Computed values

compound	symmetry	method	result
Ti3W3Al2C4	P-3m1	PET-OMat-S (machine-learned potential)	unit cell volume 149.6 Å³; number of formula units Z 1
GeSSe	P3m1, trigonal	PBE+D3(BJ)	unit cell volume (Z = 1) 62.46 Å³; volume per atom 20.82 Å³
RbNaNpF6	P-31c, trigonal	r2SCAN	unit cell volume (18 atoms) 366.8 Å³
Na4InNp3N8	C2/m, monoclinic	r2SCAN	unit cell volume 456.3 Å³; number of formula units Z 2
L12 Cu3Au	-	EAM (force field)	unit cell volume 52.11 Å³; number of atoms in the cell 4
Tl2At3	I41/amd	LDA	unit cell volume 773.9 Å³; number of atoms in the cell 20; volume per atom 38.70 Å³
Nb8RuIr3Co12	R-3m, rhombohedral	r2SCAN	unit cell volume (hexagonal axes, 72 atoms) 955.3 Å³; volume per atom 13.27 Å³
GaAlNP	P3m1	PBEsol	unit cell volume 61.64 Å³; number of formula units Z 1
TiMnAuP	P4/nmm, tetragonal	r2SCAN+rVV10	unit cell volume (Z = 2) 112.6 Å³; volume per atom 14.08 Å³
Ca3PdZn8	C2/m, monoclinic	r2SCAN	unit cell volume (24 atoms) 434.8 Å³
BaSrZnAl	R3m	LDA	unit cell volume (hexagonal axes) 403.0 Å³; number of atoms in the cell 12; volume per atom 33.58 Å³
In7Bi2	P-31m, trigonal	r2SCAN	unit cell volume 251.4 Å³; number of atoms in the cell 9
Ta4GaTeSe3S4	R3m, rhombohedral	r2SCAN+SOC	unit cell volume (hexagonal axes) 860.3 Å³; number of formula units Z 3; volume per atom 22.06 Å³
PtSn2S3Se3	P3m1, trigonal	rVV10	unit cell volume 211.3 Å³; number of atoms in the cell 9
Rb3InP2	R-3m, rhombohedral	r2SCAN+rVV10	unit cell volume (hexagonal axes) 710.1 Å³; number of atoms in the cell 18
Tl2CdGeTe4	I-42m, tetragonal	r2SCAN+rVV10	unit cell volume (Z = 2) 508.6 Å³